Formula; Symmetry; Functional; Remark; Result
Zn2TeS; Cm, no. 8; DFT (PBEsol); -; volume of the unit cell (24 atoms) 557.8 Å³
PtAl7; R-3m, no. 166; EAM (force field); doubtful: it relaxed to a cell whose proportions differ from the given one's by over 8%; volume of the unit cell (hexagonal axes, 24 atoms) 386.3 Å³
CuAu5; Cmmm; PET-OMat-S (machine-learned potential); -; "volume of the unit cell (Z = 2) 204.0 Å³; volume per atom 17.00 Å³"
Cs3InI4; Cmmm; r²SCAN+rVV10; -; "volume of the unit cell 839.4 Å³; number of formula units Z 2"
Pd7Cu2; C2/m, no. 12; DFT (r2SCAN); -; "volume of the unit cell 256.0 Å³; number of formula units Z 2"
ReMoO6; Cmmm, no. 65; DFT (PBE); -; "volume of the unit cell (48 atoms) 719.4 Å³; volume per atom 14.99 Å³"
Ba3Zn2Ge4; C2/m; r²SCAN+rVV10; -; volume of the unit cell (18 atoms) 486.7 Å³
TiVCrMn; F-43m, no. 216; DFT (r2SCAN); -; volume of the unit cell (16 atoms) 200.8 Å³
Bi2B9S9; P-1, no. 2; r²SCAN+rVV10; -; volume of the unit cell (Z = 4) 1378 Å³
CrTiVN3; P3m1, no. 156; DFT (PBEsol); doubtful: this method may have relaxed the cell to another structure than the given one; volume of the unit cell (Z = 2) 103.4 Å³
Hg6S2Te3Se; P1; Stillinger-Weber (force field); -; "volume of the unit cell 355.4 Å³; number of atoms in the cell 12"
cubic CsPbCl3; -; DFT (r2SCAN); -; "volume of the unit cell (5 atoms) 182.6 Å³; volume per atom 36.53 Å³"
Mg2InN; P63/mmc, no. 194; rMS-RPBEl; -; "volume of the unit cell 139.4 Å³; number of atoms in the cell 8; volume per atom 17.42 Å³"
InI; Cmcm, no. 63; DFT (r2SCAN); -; volume of the unit cell (Z = 4) 302.4 Å³
Cu2In2SeSTe2; C2, no. 5; hybrid DFT (HSE06); -; "volume of the unit cell 427.6 Å³; number of formula units Z 2"
CaHOF; R3m, no. 160; DFT (r2SCAN); -; "volume of the unit cell (hexagonal axes) 164.2 Å³; number of atoms in the cell 12"
Ag2CuAuSb2; P-4m2, no. 115; vdW-DF2; -; volume of the unit cell (6 atoms) 140.5 Å³
O1-NiO2; P-3m1, no. 164; DFT (LDA); doubtful: it relaxed to a cell whose proportions differ from the given one's by over 8%; "volume of the unit cell 27.56 Å³; number of formula units Z 1"
TeSe3O; P1, no. 1; r²SCAN+rVV10; -; "volume of the unit cell (Z = 2) 255.6 Å³; volume per atom 25.56 Å³"
Ho3Al2; P42/mnm, no. 136; DFT (r2SCAN); -; "volume of the unit cell (Z = 4) 504.4 Å³; volume per atom 25.22 Å³"
TaMnRu2; Fm-3m, no. 225; DFT (r2SCAN); -; volume of the unit cell (16 atoms) 236.2 Å³
Sr2FeRuO6; Fm-3m, no. 225; r²SCAN-L; -; "volume of the unit cell (40 atoms) 484.1 Å³; volume per atom 12.10 Å³"
MgPd2In; Fm-3m, no. 225; DFT (r2SCAN); -; volume of the unit cell (16 atoms) 266.5 Å³
GaAl2NP2; Imm2, no. 44; hybrid DFT (HSE06); -; "volume of the unit cell 200.9 Å³; number of formula units Z 2"
BaMo3Se3; P63/m; DFT (PBEsol); -; volume of the unit cell (14 atoms) 302.6 Å³
Ni2PtAuBi6; Pm, no. 6; DFT (PBEsol); -; "volume of the unit cell 233.7 Å³; number of formula units Z 1"
Ag6Au3Cd2; P-1; DFT (r2SCAN); -; "volume of the unit cell 195.7 Å³; number of atoms in the cell 11"
W5Si3-type Cr5Si3; -; B3LYP; -; "volume of the unit cell 445.1 Å³; number of formula units Z 4"
Li2AgIn; F-43m, no. 216; DFT (r2SCAN); -; "volume of the unit cell (Z = 4) 280.0 Å³; volume per atom 17.50 Å³"
ScAlN2; R3m; PET-OMat-S (machine-learned potential); -; "volume of the unit cell (hexagonal axes) 151.9 Å³; number of formula units Z 3"
CaSnGeO5; C2/c, no. 15; r²SCANh; -; volume of the unit cell (32 atoms) 408.3 Å³
Pb2AgCuS2F2; P-4m2, no. 115; DFT (PBEsol); -; "volume of the unit cell 139.8 Å³; number of formula units Z 1"